- tetragonal NbGa$_3$ (space group I4/mmm, No. 139), p-type carriers: HSE06 with spin–orbit coupling thermopower at room temperature for a doping level of 1e+18 cm⁻³ -7 uV/K, thermopower at room temperature for a doping level of 1e+19 cm⁻³ -7 uV/K, thermopower at room temperature for a doping level of 1e+20 cm⁻³ -6 uV/K, thermopower at room temperature for a doping level of 1e+21 cm⁻³ 19 uV/K
- orthorhombic BaGe$_6$N$_8$ (space group Imm2, No. 44), p-type carriers: HSE06 with spin–orbit coupling thermopower at room temperature for a doping level of 1e+18 cm⁻³ 655 uV/K, thermopower at room temperature for a doping level of 1e+19 cm⁻³ 458 uV/K, thermopower at room temperature for a doping level of 1e+20 cm⁻³ 266 uV/K, thermopower at room temperature for a doping level of 1e+21 cm⁻³ 108 uV/K
- orthorhombic GaTaO$_4$ (space group Cmmm, No. 65), negative charge carriers (e⁻): HSE06 with spin–orbit coupling thermopower at room temperature for a doping level of 1e+18 cm⁻³ -456 uV/K, thermopower at room temperature for a doping level of 1e+19 cm⁻³ -262 uV/K, thermopower at room temperature for a doping level of 1e+20 cm⁻³ -101 uV/K, thermopower at room temperature for a doping level of 1e+21 cm⁻³ -34 uV/K
- cubic Mg$_3$N$_2$ (space group Ia-3, No. 206), p-type carriers: r2SCAN with spin–orbit coupling thermopower at room temperature for a doping level of 1e+18 cm⁻³ 790 uV/K, thermopower at room temperature for a doping level of 1e+19 cm⁻³ 592 uV/K, thermopower at room temperature for a doping level of 1e+20 cm⁻³ 393 uV/K, thermopower at room temperature for a doping level of 1e+21 cm⁻³ 192 uV/K
- Al3O3(PO4) (space group R3m), electrons: HSE06 with spin–orbit coupling thermopower at room temperature for a doping level of 1e+18 cm⁻³ -385 uV/K, thermopower at room temperature for a doping level of 1e+19 cm⁻³ -196 uV/K, thermopower at room temperature for a doping level of 1e+20 cm⁻³ -60 uV/K
- orthorhombic Ga$_2$SnSe$_4$ (space group Cccm, No. 66), negative charge carriers (e⁻): r2SCAN with spin–orbit coupling thermopower at room temperature for a doping level of 1e+18 cm⁻³ -498 uV/K, thermopower at room temperature for a doping level of 1e+19 cm⁻³ -307 uV/K, thermopower at room temperature for a doping level of 1e+20 cm⁻³ -146 uV/K, thermopower at room temperature for a doping level of 1e+21 cm⁻³ -46 uV/K
- VO(PO4) (space group P4/n), electrons: HSE06 with spin–orbit coupling (remark: The electrons are so heavy that they may hop rather than move in bands, which the calculation assumes) thermopower at room temperature for a doping level of 1e+18 cm⁻³ -757 uV/K, thermopower at room temperature for a doping level of 1e+19 cm⁻³ -558 uV/K, thermopower at room temperature for a doping level of 1e+20 cm⁻³ -362 uV/K, thermopower at room temperature for a doping level of 1e+21 cm⁻³ -182 uV/K
- AgCuHgGeS4 (space group I-4), electrons: r2SCAN with spin–orbit coupling (remark: The undoped crystal's own electrons and holes change the coefficient by 10 μV/K or more up to 10¹⁸ per cm³ at 600 K and up to 10¹⁹ at 900 K, and the second set's often at heavier doping and lower temperature too. Those values hang on the gap, and on giving electrons and holes the same relaxation time. r2SCAN usually makes a gap too narrow. HSE06 gives these bands a gap of 1.03 eV) thermopower at room temperature for a doping level of 1e+18 cm⁻³ -191 uV/K, thermopower at room temperature for a doping level of 1e+19 cm⁻³ -70 uV/K, thermopower at room temperature for a doping level of 1e+20 cm⁻³ -27 uV/K
- Hf3Ir5B2 (space group P4/mbm), holes: HSE06 with spin–orbit coupling thermopower at room temperature for a doping level of 1e+18 cm⁻³ 0 uV/K, thermopower at room temperature for a doping level of 1e+19 cm⁻³ 0 uV/K, thermopower at room temperature for a doping level of 1e+20 cm⁻³ 0 uV/K, thermopower at room temperature for a doping level of 1e+21 cm⁻³ -1 uV/K
- Mg3ZnO4 (space group Pmmm), electrons: HSE06 with spin–orbit coupling thermopower at room temperature for a doping level of 1e+18 cm⁻³ -352 uV/K, thermopower at room temperature for a doping level of 1e+19 cm⁻³ -167 uV/K, thermopower at room temperature for a doping level of 1e+20 cm⁻³ -47 uV/K
- rhombohedral ordered Mg$_{0.2}$Cd$_{0.8}$S (space group R3m, No. 160), p-type carriers: HSE06 with spin–orbit coupling thermopower at room temperature for a doping level of 1e+18 cm⁻³ 550 uV/K, thermopower at room temperature for a doping level of 1e+19 cm⁻³ 354 uV/K, thermopower at room temperature for a doping level of 1e+20 cm⁻³ 172 uV/K, thermopower at room temperature for a doping level of 1e+21 cm⁻³ 57 uV/K
- La2O(CN2)2 (space group C2/c), electrons: HSE06 with spin–orbit coupling thermopower at room temperature for a doping level of 1e+18 cm⁻³ -583 uV/K, thermopower at room temperature for a doping level of 1e+19 cm⁻³ -385 uV/K, thermopower at room temperature for a doping level of 1e+20 cm⁻³ -199 uV/K, thermopower at room temperature for a doping level of 1e+21 cm⁻³ -68 uV/K